DFT results

r2SCAN meta-GGA predicts that Zn2InPN4 (Pmn2_1) (remark: signs depend on the cell's orientation) has a SHG tensor component d33 of 7.86 pm/V, a SHG tensor component d31 of -4.43 pm/V and a SHG tensor component d32 of -1.20 pm/V.

r2SCAN meta-GGA predicts that praseodymium metaphosphate (C222_1) (remark: signs depend on the cell's orientation) has a SHG tensor component d14 of 0.40 pm/V.

r2SCAN meta-GGA predicts that AgSc5S8 (F-43m) (remark: signs depend on the cell's orientation) has a SHG tensor component d14 of 15.1 pm/V.

r2SCAN meta-GGA predicts that CdZnSe2 (R3m) (remark: signs depend on the cell's orientation) has a SHG tensor component d33 of 42.3 pm/V, a SHG tensor component d22 of -19.5 pm/V and a SHG tensor component d31 of -11.8 pm/V.